We ran LAK on B2 VRu (Pm-3m) (+4.5% uniaxial strain along [111], other dimensions held) and found that its electronic DOS in a window of about ±0.2 eV centered on the Fermi energy is 1.680 states/eV per atom, its average vF is 2.880 10⁵ m/s, its E(ε) − E(0) is 29.27 meV/atom and its uniaxial stress (tension positive) is 14.90 GPa.
We ran r2SCAN+rVV10 on cubic perovskite strontium titanate (partner: Mg(0001), face: (1 0 0)) and found that its adhesion energy per unit area on Mg(0001) calculated with r2SCAN+rVV10 is 1.18 J m⁻² and its ratio of work of adhesion to work of cohesion for the interface with Mg(0001) (DFT, r2SCAN+rVV10) is 0.833.
When monoclinic MnLi4SbO6 (C2, No. 5) is calculated with r2SCAN+U, the average Bader volume of Li is 3.0 Å^3, the average Bader volume of Mn is 7.7 Å^3, the average Bader volume of Sb is 8.7 Å^3 and the average Bader volume of O is 13.9 Å^3.
When hexagonal CdYSi (P-62m, No. 189) (constrained to the YAgSi lattice) is calculated with r²SCAN, the electronic DOS in a window of about ±0.2 eV centered on the Fermi energy is 0.707 states/eV per atom.
We ran r²SCAN on monoclinic PdBi2Li8O10 (C2/m, No. 12) and found that its heat of formation is -1.65 eV atom⁻¹.
When β-CrPO4 (Cmcm) is calculated with r2SCAN+U shifted to the HSE06 gap, the photon energy hν at the 1 per micron onset of direct absorption is 4.44 eV, the calculated excess of the optical onset over the energy gap is 0.12 eV, the photon energy hν at the 10 per micron onset of direct absorption is 5.64 eV, the α_dir(589 nm) is 0.00 per μm and the photovoltaic efficiency limit of a 0.5 μm film from direct optical transitions is 0.0 %.
When 12R-Ru3ZrBa4O12 is calculated with r²SCAN, the root-mean-square displacement of Ba along one axis at 0 K is 0.038 Å, the root-mean-square displacement of Zr along one axis at 0 K is 0.032 Å, the root-mean-square displacement of Ru along one axis at 0 K is 0.030 Å and the root-mean-square displacement of O along one axis at 0 K is 0.059 Å.
We ran r2SCAN+U and HSE06 on tetragonal VPbO3 and found that its strongest IR peak position is 372 cm-1, its IIR of the strongest band is 2264 km/mol, its summed IR intensity ΣI_IR is 5075 km/mol and its maximum polar-mode LO frequency ωLO is 979 cm-1.
We ran r2SCAN with spin–orbit coupling on free carriers (electrons) in orthorhombic SnTb2S5 (Pbam, No. 55) (remark: The undoped crystal's own electrons and holes change the coefficient by 10 μV/K or more up to 10¹⁸ per cm³ at 600 K and up to 10¹⁹ at 900 K, and the second set's often at heavier doping and lower temperature too. Those values hang on the gap, and on giving electrons and holes the same relaxation time. r2SCAN usually makes a gap too narrow. In the DFT code and without spin-orbit coupling, HSE06 gives these bands a gap of 0.93 eV) and found that its Seebeck coefficient at 600 K and a carrier concentration of 1e+18 cm⁻³ is -365 μV/K, its Seebeck coefficient at 600 K and a carrier concentration of 1e+19 cm⁻³ is -240 μV/K and its Seebeck coefficient at 600 K and a carrier concentration of 1e+20 cm⁻³ is -110 μV/K.
When orthorhombic TlLi2AsSe2S2 (Fmm2, No. 42) is calculated with DFT-LDA, the volume is 21.6 Å³ per atom.
We ran r²SCAN on orthorhombic Pd2HoGe (Pnma, No. 62) and found that its volume-normalised absorption cross-section of a small spherical particle in water over 400–700 nm is 16 μm²/μm³ and its volume-normalised absorption cross-section of a small spherical particle in water over 700–1350 nm is 4.8 μm²/μm³.
When rhombohedral nickel stannate (R3c, No. 161) is calculated with r2SCAN+U, the Néel temperature TN is 51 K, the magnetic transition temperature from mean-field theory (MFT) is 71 K, the paramagnetic Curie temperature θp is -73 K, the spin-wave bandwidth is 18 meV and the maximum spin-wave velocity is 6.4 km/s.
When tetragonal SnPd5Ge (P4/mmm, No. 123) is calculated with r²SCAN, the incompressibility is 164 GPa.
When tetragonal TiGe2O6 (P4_2/mnm, No. 136) (temperature: 300) is calculated with Boltzmann equation in r2SCAN+U, the Tr(κph)/3 at 300 K from the phonon Boltzmann equation at the r2SCAN+U level is 19.55 W/mK, the lattice thermal conductivity along the least conductive direction at 300 K (BTE, r2SCAN+U) is 17.85 W/mK, the κL,max/κL,min at 300 K from the r²SCAN+U phonon BTE is 1.29, the average phonon linewidth-to-frequency ratio at 300 K from the Boltzmann transport equation with r2SCAN+U is 1.49 % and the relative contribution of phonon coherences to the lattice thermal conductivity at 300 K (BTE, r2SCAN+U) is 3.60 %.
When hexagonal InIrSm (P-62m, No. 189) is calculated with r²SCAN, the In-site Vzz is 3.94 ×10²¹ V/m², the EFG asymmetry parameter η at the In site is 0.46, the magnitude of e²qQ/h at the In site is 73.6 MHz and the maximum indium nuclear quadrupole resonance (NQR) frequency is 12.1 MHz.
When Ca2CuO2I2 (P4/mnc) is calculated with r2SCAN+U+rVV10, the sliding energy barrier is 0.42 meV/Å² and the sliding energy barrier (higher value if there are two interlayer gaps) is 0.42 meV/Å².